Simulation summary

| Crystal | Space group | System | Functional | Result |
|---|---|---|---|---|
| CrF3O3Rb3 | R3 | at the lattice parameters of Rb3MoO3F3 | CHGNet 0.3.0+D3(BJ) (machine-learned potential) | minimum optical phonon frequency ω_min at the Γ point (imaginary modes negative) 54.71 cm^-1 |
| CaZr2TeO8 | Cmmm | -1.5% biaxial strain in the (001) plane | DFT-PBEsol | minimum optical phonon frequency ω_min at the Γ point (imaginary modes negative) 68.59 cm^-1 |
| Ga5Al3Sb8 | R3m | - | DFT-r2SCAN | minimum optical phonon frequency ω_min at the Γ point (imaginary modes negative) 25.42 cm^-1; average lattice thermal conductivity at 300 K 31.77 W/mK; phonon thermal conductivity κph in the plane normal to c at 300 K 35.47 W/mK; lattice thermal conductivity parallel to c (300 K) 24.36 W/mK; average κL at 300 K (isotopically pure) 32.46 W/mK |
| RbC | P-62m | on the lattice of CsC | DFT-PBEsol | minimum optical phonon frequency ω_min at the Γ point (imaginary modes negative) 29.31 cm^-1; one-third of the trace of the high-frequency dielectric tensor 2.710; isotropically averaged refractive index n(λ → ∞) 1.646; extraordinary minus ordinary refractive index 0.087 |
| ordered Na1.5Li0.5Te | P-4m2 | - | DFT (LDA) | minimum optical phonon frequency ω_min at the Γ point (imaginary modes negative) 63.30 cm^-1 |
| BaI6Pb2 | R-3m | - | r2SCAN+rVV10 | minimum optical phonon frequency ω_min at the Γ point (imaginary modes negative) 13.40 cm^-1 |
| wurtzite InSb | P6_3mc | - | PET-OMat-S (machine-learned potential) | minimum optical phonon frequency ω_min at the Γ point (imaginary modes negative) 31.08 cm^-1 |
| Al5As7In2 | I-4m2 | - | PET-OMat-S+D3(BJ) (machine-learned potential) | minimum optical phonon frequency ω_min at the Γ point (imaginary modes negative) 41.51 cm^-1; average lattice thermal conductivity at 300 K 16.75 W/mK; phonon thermal conductivity κph in the plane normal to c at 300 K 21.01 W/mK; average κL at 300 K (isotopically pure) 16.76 W/mK |